Simulation summary

tetragonal ZnPb$_{4}$S$_{3}$Se$_{2}$ (I4mm)
functional: MACE-MPA-0 (machine-learned potential)
min. optical phonon freq. at Γ (imag. as negative): -111.8 1/cm

Ti5Ru4Al (P4/mmm)
functional: MACE-MPA-0 (machine-learned potential)
min. optical phonon freq. at Γ (imag. as negative): 65.48 1/cm